First-principles data

crystal; space group; method; distance between the nearest bismuth and oxygen atoms [Å]; distance between the nearest europium and oxygen atoms [Å]; distance between the nearest bismuth and bromine atoms [Å]
EuBi2O4Br; P4/mmm; r2SCAN; 2.24; 2.42; 3.49